According to SevenNet-l3i5 (machine-learned potential), tetragonal Zr8C4N (P-4m2) has a conventional cell volume of 208.5 Å³, a number of atoms in the cell of 13 and a volume per atom of 16.04 Å³. According to Stillinger-Weber (force field), tetragonal cadmium zinc sulfide (Cd6ZnS7) (I-4m2) has a conventional cell volume of 672.7 Å³, a number of formula units Z of 2 and a volume per atom of 24.02 Å³. At the DFT-HSE06 level, rhombohedral aluminum germanide (Al6Ge5) (R-3c) shows a conventional cell volume (hexagonal axes) of 1326 Å³ and a number of formula units Z of 6. According to r2SCAN+D4, monoclinic PH6N (Cm) has a conventional cell volume of 175.7 Å³, a number of formula units Z of 2 and a volume per atom of 10.98 Å³. According to SOGGA, monoclinic Ag-In-Ga compound Ag4InGa5 (Cm) has a conventional cell volume of 371.5 Å³ and a number of atoms in the cell of 20. At the DFT-r2SCAN level, Mg8Pt2Ge (Immm) shows a conventional cell volume of 409.2 Å³ and a number of formula units Z of 2. At the DFT-PBE level, RbI (Cmcm) shows a conventional cell volume (Z = 4) of 390.6 Å³. According to DFT-PBEsol, rhombohedral magnesium yttrium cobalt oxide (MgY2CoO6) (R-3) has a conventional cell volume (hexagonal axes) of 315.2 Å³, a number of atoms in the cell of 30 and a volume per atom of 10.51 Å³. According to DFT-PBEsol, tetragonal Ti-Fe-Cu compound Ti4FeCu3 (P4/mmm) has a conventional cell volume of 108.8 Å³, a number of formula units Z of 1 and a volume per atom of 13.60 Å³. At the DFT-r2SCAN level, tetragonal V-W compound V4W5 (I4/mmm) shows a conventional cell volume of 263.6 Å³, a number of atoms in the cell of 18 and a volume per atom of 14.64 Å³. At the DFT-PBE level, α-tungsten monoboride shows a conventional cell volume of 167.7 Å³ and a number of formula units Z of 8. At the DFT-r2SCAN level, Au2Sb (P63/mmc) shows a conventional cell volume (6 atoms) of 131.4 Å³ and a volume per atom of 21.91 Å³.